Simulation summary

| Crystal | Space group | System | Method | Remark | Result |
|---|---|---|---|---|---|
| LiScRhAs | F-43m | - | r²SCAN50 | - | theoretical energy band gap 2.9 eV |
| La$_{2}$CuAu$_{2}$ | C2/m | - | r2SCAN | - | electron occupation of the 5d subshell per gold atom 9.6; DOS-weighted average of E − E$_{F}$ over occupied Au 5d states -5.08 eV |
| As5Te4 | P-3m1 | - | r2SCAN | - | rms group velocity of electrons at the Fermi energy 9.68 10⁵ m/s; ħω_p,a 6.60 eV; plasma frequency ω$_{p}$ along b 6.60 eV; plasma frequency ω$_{p}$ along c 5.24 eV |
| LiSi$_{2}$N$_{3}$ | Cmc2$_{1}$ | - | AFQMC on cohesion (against r²SCAN) | - | change in cohesive energy on going from DFT to auxiliary-field QMC 0.08 eV atom⁻¹ |
| InSnVCl$_{6}$ | P312 | - | r²SCAN+U+rVV10 | - | principal EFG component V$_{zz}$ at the V site 6.73 ×10²¹ V/m²; vanadium electric field gradient (EFG) asymmetry parameter 0.00; absolute value of the nuclear quadrupole coupling constant of vanadium 8.46 MHz; V NQR frequency ν$_{NQR}$ (highest line) 1.81 MHz; principal EFG component V$_{zz}$ at the Cl site -8.49 ×10²¹ V/m²; chlorine electric field gradient (EFG) asymmetry parameter 0.55 |
| paraelectric hexagonal yttrium manganite | - | (11$\bar{2}$0)-oriented surface, top layer YMnO$_{3}$, then YMnO$_{3}$, from the bulk band edges | r²SCAN+U | - | VBM depth below vacuum 4.7 eV |
| Na$_{2}$BaSiO$_{4}$ | I$\bar{4}$2m | - | r2SCAN | - | E$_{f}$ -2.7 eV atom⁻¹ |
| CuSbSe | Pnma | - | PBEsol | without LO-TO splitting | top zone-centre optical mode 217 1/cm |
| Cs$_{2}$Cd$_{2}$SnTe$_{4}$ | C2/m | uniaxial strain ε = -1% along [100] | PBEsol | without LO-TO splitting | top zone-centre optical mode 160 1/cm |
| BiGa$_{3}$(BO$_{3}$)$_{4}$ | R32 | - | r2SCAN | - | absolute value of the nuclear quadrupole coupling constant of gallium 4.47 MHz; Ga NQR frequency ν$_{NQR}$ (highest line) 2.44 MHz |
| CoIr$_{4}$ | I4/m | (1 0 1)-oriented surface, top layer Co, then Ir | r2SCAN | - | work function φ 4.7 eV |
| La$_{2}$Zn$_{4}$Ga$_{3}$Ge | P$\bar{4}$m2 | - | r2SCAN | - | Re(ε) at 633 nm 0.85; imaginary part of the dielectric constant at a wavelength of 633 nm 28 |
| In4AlP2As3 | R3m | - | r2SCAN | doubtful: two programs disagree under PBEsol | κ$_{L}$ along the c axis at 300 K 15.98 W/m-K |
| Y$_{3}$Ru$_{2}$Al$_{9}$ | Immm | - | r2SCAN | - | ε″ (interband, 3 eV) 14; ε″ (interband, 5 eV) 10 |
| MgTi$_{2}$Ir$_{2}$CuAl$_{2}$ | P$\bar{4}$m2 | - | r2SCAN | - | DOS at E$_{F}$ with SOC 0.53 per eV per atom; cohesive energy per atom with spin-orbit coupling (SOC) 5.06 eV atom⁻¹ |
| Rh$_{2}$ZrSn | Pmmn | - | r2SCAN | - | resistivity × MFP, worst axis 55.1 ×10⁻¹⁶ Ω m² |